Computed values

Compound, Symmetry, Method, Result
tetragonal Li1 Ni3, I4/mmm, GGA-PBEsol, cell volume V 166.1 Å³; number of atoms in the cell 16; volume per atom 10.38 Å³
RaBe2P2, I4/mmm, HSE, unit-cell volume (10 atoms) 186.4 Å³
orthorhombic Al1 Ga1 Ge2 Mn2, Imma, GGA-PBEsol, conventional cell volume 345.4 Å³; number of formula units Z 4
SrCaS2, R-3m, LDA, unit-cell volume (hexagonal axes) 282.7 Å³; number of formula units Z 3
tetragonal Hg1 O2 Rb2, I4/mmm, PET-OMAD-S (machine-learned potential), unit cell volume 239.4 Å³; number of atoms in the cell 10
monoclinic Al1 La1 Ni3 Zn1, P2/m, BLYP, volume of the conventional unit cell 97.88 Å³; number of formula units Z 1
cubic Al2 Co1 Mo12 Pt1, Fm-3, MACE-MPA-0 (machine-learned potential), cell volume 979.8 Å³; number of formula units Z 4
tetragonal Fe1 Ni1 Zr4, P4/mmm, GGA-PBEsol, volume of the unit cell 106.2 Å³; number of formula units Z 1; volume per atom 17.70 Å³
rhombohedral lanthanum yttrium oxide (LaYO3), R-3, LDA, volume of the unit cell (hexagonal axes) 458.8 Å³; number of formula units Z 6
tetragonal Ca1 Sn4, I4/mmm, LAK, unit cell volume (Z = 2) 325.5 Å³
La6Al2O, Fm-3m, GGA-PBEsol, volume of the unit cell 976.4 Å³; number of formula units Z 4; volume per atom 27.12 Å³
monoclinic hafnium germanate (HfGeO4), Pc, GGA-PBE, unit cell volume (12 atoms) 128.4 Å³